According to r²SCAN+rVV10, hexagonal Os (10-10)/tetragonal RuO2 (101) has an interfacial work of separation of 3.53 J m⁻², a shortest film–substrate distance of 1.91 Å and a ΔΦ (Os relative to RuO2) of -0.20 eV.